Computed values

Compound, Symmetry, Case, Method, Remark, Result
eitelite Na2Mg(CO3)2, -, mobile holes (h⁺), HSE06 + spin-orbit coupling, "The holes are so heavy that they may hop rather than move in bands, which the calculation assumes", "Seebeck coefficient (1e+18 cm⁻³ doping, 600 K) 863 uV/K; Seebeck coefficient (1e+19 cm⁻³ doping, 600 K) 664 uV/K; Seebeck coefficient (1e+20 cm⁻³ doping, 600 K) 466 uV/K; Seebeck coefficient (1e+21 cm⁻³ doping, 600 K) 266 uV/K"
trigonal O6 Pt2 Y1, "P-31m, trigonal", -, r²SCAN, -, E_f -1.49 eV/atom
K2CdPb, Cmcm, electrons, HSE06 + spin-orbit coupling, -, "Seebeck coefficient (1e+18 cm⁻³ doping, 600 K) -122 uV/K; Seebeck coefficient (1e+19 cm⁻³ doping, 600 K) -292 uV/K; Seebeck coefficient (1e+20 cm⁻³ doping, 600 K) -203 uV/K; Seebeck coefficient (1e+21 cm⁻³ doping, 600 K) -69 uV/K"
CsNaIn2I8, P-3, -, r2SCAN+rVV10, -, mean net atomic charge of Cs from Bader analysis 0.87 e; mean net atomic charge of Na from Bader analysis 0.86 e; mean net atomic charge of In from Bader analysis 1.15 e; mean net atomic charge of I from Bader analysis -0.50 e
orthorhombic TiOF2 (titanium oxyfluoride), "C222_1, orthorhombic", -, r2SCAN+rVV10, -, first-neighbor distance r(Ti–O) 1.78 angstrom; first-neighbor distance r(Ti–F) 1.89 angstrom
orthorhombic Y1 Zn3, "Pnma, orthorhombic", "(101)-oriented surface, terminated by Zn over Y", r²SCAN, -, vertical relaxation of surface zinc (negative towards the centre of the slab) -0.20 angstrom
triclinic S3 Si1 Tl2, "P-1, triclinic", "S on the Si site, at the chemical potential limit most favorable to the defect", r2SCAN+rVV10 with HSE06 band edges, -, formation energy at the VBM for charge state 0 0.85 eV; formation energy at the VBM for charge state -1 1.86 eV; formation energy at the VBM for charge state -2 3.40 eV; formation energy at the VBM for charge state -3 5.49 eV; formation energy at the VBM for charge state -4 7.17 eV
rhombohedral Mo8 Sc1 Zr3, "R3m, rhombohedral", -, r²SCAN, -, plasma frequency 4.75 eV; rms electron group velocity at E_F 5.41 ×10⁵ m/s; ρ·λ 12.5 ×10⁻¹⁶ Ω m²; plasma frequency along the direction where it is lowest 4.30 eV; largest principal value of ω_p 4.96 eV; ρλ product along the best axis 11.6 ×10⁻¹⁶ Ω m²
BaCu2O2, I41/amd, Mg on Cu's site, HSE06, -, (+1/0) thermodynamic transition level above the valence band edge 2.50 eV; (+1/0) thermodynamic transition level below the conduction band edge 0.08 eV
tetragonal Co2 Fe5, "I4/mmm, tetragonal", -, r2SCAN + spin-orbit coupling, -, spin magnetisation 2.48 T
monoclinic As1 In1 Se3, "C2/m, monoclinic", -, r2SCAN+rVV10, -, mean net atomic charge of In from Bader analysis 1.16 e; mean net atomic charge of As from Bader analysis 0.51 e; mean net atomic charge of Se from Bader analysis -0.56 e
orthorhombic Au1 In3 Te5, "C222, orthorhombic", -, r2SCAN+rVV10, -, E_f -0.34 eV/atom